Computed values

We ran DFT (r2SCAN) on Ca$_{8}$Pt$_{2}$Sb (C2/m, No. 12) and found that its interband ε2 (0.5 eV) is 36, its interband ε2 (0.75 eV) is 36, its interband ε2 (1 eV) is 27, its interband ε2 (1.25 eV) is 22, its interband ε2 (1.5 eV) is 18 and its interband ε2 (2 eV) is 9.6.
We ran PET-OMAD-S (machine-learned potential) on TiWB$_{2}$ (Pmc2$_{1}$, No. 26) and found that its volume is 10.1 Å³ per atom.
When VW$_{3}$Mo$_{2}$ (Cmmm, No. 65) is calculated with DFT (r2SCAN), the bulk modulus is 284 GPa.
We ran hybrid DFT (HSE06) on a (011)-oriented Ba$_{2}$P$_{2}$TeO$_{9}$ surface (P$\bar{1}$, No. 2) (terminated by O over O and Te, from the bulk band edges) and found that its surface ionization energy is 7.36 eV.